| crystal | symmetry | case | functional | result |
|---|---|---|---|---|
| rhombohedral LaOF | - | for T = 600 K | DFT-r2SCAN | frequency below which heat is carried in 100 nm grains (50%) 88 cm-1; frequency below which heat is carried in 100 nm grains (90%) 224 cm-1 |
| Ba2CuAu6Sn | C2/m | - | DFT-r2SCAN | colour CIELAB (L*) 80; colour CIELAB (a*) -2; colour CIELAB (b*) 8; colour CIELAB (C*) 8 |
| CaO | Pm-3m | electrons | r2SCAN with spin–orbit coupling | Seebeck coefficient at 600 K (doping 1e+18 per cm³) -624 μV/K; Seebeck coefficient at 600 K (doping 1e+19 per cm³) -426 μV/K; Seebeck coefficient at 600 K (doping 1e+20 per cm³) -235 μV/K; Seebeck coefficient at 600 K (doping 1e+21 per cm³) -83 μV/K |
| Sr-Ag compound SrAg5 | P6/mmm | - | DFT-r2SCAN | unscreened plasma energy of free electrons 6.50 eV; least unscreened plasma energy over polarisations 5.47 eV; lowest plasmon 3.41 eV; width of clear window above plasmon 0.00 eV; plasmonic quality −ε1/ε2 at 633 nm 2.3; sunlight absorbed by an opaque piece 21 % |
| KCsPoO3 | P-3m1 | - | DFT-r2SCAN | electrons per atom (filled shells, O 2p) 5.1; band centre from the valence band top (filled shells, O 2p) -1.08 eV |
| BiBaBO4 | P21/m | for T = 600 K | DFT-r2SCAN | frequency below which heat is carried in 100 nm grains (50%) 47 cm-1; frequency below which heat is carried in 100 nm grains (90%) 256 cm-1 |
| Ag-Al compound Ag5Al3 | Fmm2 | - | DFT-r2SCAN | plasma frequency 6.98 eV; rms Fermi velocity 10.1 ×10⁵ m/s; resistivity times mean free path 10.7 ×10⁻¹⁶ Ω m²; lowest plasma frequency 6.57 eV; highest plasma frequency 7.30 eV; resistivity times mean free path along best axis 10.1 ×10⁻¹⁶ Ω m² |
| ordered Ba0.5Sr0.25Ca0.25Te | P2/m | for T = 600 K | r2SCAN+rVV10 | frequency below which heat is carried in 100 nm grains (50%) 48 cm-1; frequency below which heat is carried in 100 nm grains (90%) 87 cm-1 |
| Ta-Ru-Zn-Ni compound TaRuZnNi | Pmmm | - | DFT-PBEsol | lowest optical phonon at the zone centre (negative if imaginary) 132.6 cm⁻¹; electron-phonon coupling constant λ 0.325; electrons' mean free path at 300 K 5.987 nm |
| zirconium nickel silicide Zr2Ni2Si3 | Cmcm | - | DFT-r2SCAN | reflectance (450 nm) 47 %; reflectance (550 nm) 52 %; reflectance (633 nm) 54 %; reflectance (650 nm) 54 % |
| strontium bismuth tantalum oxide Sr2BiTaO6 | C2/m | - | r2SCAN shifted to the HSE06 gap | onset of direct absorption at 1 per μm 3.63 eV; calculated onset above band gap 0.22 eV; onset of direct absorption at 10 per μm 4.07 eV; direct absorption at 589 nm 0.00 per μm; efficiency of an ideal solar cell 0.5 μm thick by direct absorption 0.8 % |
| zirconium titanium palladium phosphide ZrTi2Pd4P4 | Pm | - | DFT-r2SCAN | electrons per atom (filled shells, Zr 4d) 3.1; band centre from the Fermi level (filled shells, Zr 4d) -3.26 eV; electrons per atom (filled shells, Ti 3d) 2.9; band centre from the Fermi level (filled shells, Ti 3d) -2.36 eV; electrons per atom (filled shells, Pd 4d) 9.2; band centre from the Fermi level (filled shells, Pd 4d) -4.08 eV |